crystal & symmetry & method & strongest infrared line [cm-1] & strongest infrared line's intensity [km/mol] & total infrared intensity [km/mol] & highest polar longitudinal frequency [cm-1] \\
\hline
V$_{3}$Ca$_{5}$O$_{12}$F & No. 2 & DFT-r2SCAN & 824 & 2815 & 14001 & 937 \\
In$_{3}$ScS$_{6}$ & No. 146 & DFT-r2SCAN & 257 & 2901 & 6482 & 360 \\